Calculated properties

r²SCAN with HSE06 band edges run on SrLaMgTaO₆ (Pc), Al_Mg (remark: further charges may be stable) finished: trap level Et − Ev (+1/0) = 4.95 eV, trap depth Ec − Et (+1/0) = 0.85 eV
DD-RSH-CAM run on palladium thiophosphate (P3̄m1), Cl_S, 2d site at (1/3, 2/3, 0.6) finished: trap level Et − Ev (+1/0) = 2.19 eV, trap depth Ec − Et (+1/0) = 1.07 eV, trap level Et − Ev (0/-1) = 2.59 eV, trap depth Ec − Et (0/-1) = 0.66 eV